We ran rVV10 on HfOHI (space group R-3m) and found that its volume of the conventional unit cell (hexagonal axes, 24 atoms) is 388.6 Å³. When SrV<sub>10</sub>O<sub>15</sub> (space group Cmce) is calculated with r2SCAN+U, the volume of the conventional unit cell is 1112 Å³, the number of atoms in the cell is 104 and the volume per atom is 10.69 Å³. When TiNbMoAl5 (space group P4/mmm) is calculated with GGA-PBEsol, the volume of the conventional unit cell (8 atoms) is 124.8 Å³. We ran r²SCAN on Y<sub>3</sub>PtO (space group Cmcm) and found that its volume of the conventional unit cell is 413.8 Å³, its number of atoms in the cell is 20 and its volume per atom is 20.69 Å³. When Cu<sub>2</sub>Ag (space group P4/nmm) is calculated with AM05, the volume of the conventional unit cell (Z = 2) is 82.35 Å³ and the volume per atom is 13.72 Å³. When CuInO(AsO<sub>4</sub>) (space group P-1) is calculated with r2SCAN+rVV10, the volume of the conventional unit cell (Z = 4) is 387.5 Å³. We ran LDA on LaTiSi<sub>3</sub> (space group P6<sub>3</sub>/mmc) and found that its volume of the conventional unit cell (10 atoms) is 183.3 Å³ and its volume per atom is 18.33 Å³. We ran SCAN on BeSc2P2S (space group P-6m2) and found that its volume of the conventional unit cell (6 atoms) is 127.4 Å³ and its volume per atom is 21.23 Å³. When L10 FePt (space group P4/mmm) is calculated with optB86b-vdW, the volume of the conventional unit cell is 27.32 Å³ and the number of atoms in the cell is 2. We ran r2SCAN+U+rVV10 on Bi<sub>2</sub>NiO<sub>5</sub> (space group P2<sub>1</sub>/c) and found that its volume of the conventional unit cell is 413.8 Å³ and its number of atoms in the cell is 32. We ran GGA-PBE on VTi<sub>3</sub>Si<sub>4</sub> (space group Pm) and found that its volume of the conventional unit cell is 115.8 Å³, its number of atoms in the cell is 8 and its volume per atom is 14.48 Å³. We ran SCAN on Bi<sub>2</sub>Ge<sub>2</sub>O<sub>7</sub> (space group Fd-3m) and found that its volume of the conventional unit cell (Z = 8) is 1051 Å³ and its volume per atom is 11.94 Å³.